DFT results

Formula  Space group  System  Functional  Remark  Result
Fe5O8  F-43m, cubic  -  r2SCAN meta-GGA  -  density 4.69 g/cc; ΔE vs. competing phases 166 meV per atom; atomization energy per atom 5.00 eV per atom; density of states at the Fermi level 0.12 per eV per atom
HfGeO4  I41/amd, tetragonal  -  DFT (PBE)  -  density 7.29 g/cc; ΔE vs. competing phases -7 meV per atom; atomization energy per atom 6.31 eV per atom
Ag9Au7S8  R-3m  -  r2SCAN meta-GGA  -  E_f -0.14 eV per atom
Sc2SeTe2  R-3m  sheet, 1 layer  optB86b-vdW  -  cleavage energy Ecl 0.39 J/m²
Nd4Hf3O12  P-1, triclinic  temperature: 300  Boltzmann equation in PET-OMat, on a structure that the potential relaxed and DFT didn't  -  orientationally averaged κph at T = 300 K from the BTE with MLIP force constants 4.76 W/m·K; lattice contribution to the thermal conductivity at 300 K, maximum over all directions (Boltzmann transport, machine-learnt potential) 5.47 W/m·K; κL along the lowest-κ direction at 300 K (MLIP, BTE) 3.99 W/m·K; lattice thermal conductivity anisotropy ratio κ_max/κ_min at 300 K (BTE, machine-learned potential) 1.37; average lattice thermal conductivity without isotope scattering at 300 K from the Boltzmann transport equation with a machine-learned interatomic potential 4.78 W/m·K; phonon ⟨Γ/ω⟩ at 300 K (MLIP, BTE) 2.4 %
Na2MnF4  Pbam, orthorhombic  -  r2SCAN+U  the magnetic order is undecided  largest atomic magnetic moment 4.22 Bohr magnetons; Js 0.00 T; min(E_non-FM) − EFM 0.0 meV per magnetic atom
AuPd2InSn2  P-3m1, trigonal  -  DFT (PBEsol)  -  lowest optical phonon frequency at Γ (imaginary shown as negative) 47.32 cm^-1
AgCuAl3  P3m1, trigonal  -  r2SCAN meta-GGA  -  stiffness matrix element C33 204.2 GPa; stiffness matrix element C44 38.91 GPa; polarization-averaged intraband plasma energy 6.006 eV; in-plane Drude plasma frequency 6.168 eV; unscreened plasma frequency along c 5.670 eV; orientationally averaged ρλ figure of merit 14.13 10⁻¹⁶ Ω m²